crystal, symmetry, method, mean energy of a vacancy set including the random-phase approximation correction [eV]
NiSi, Pmmn, r²SCAN with the RPA's correction, 0.86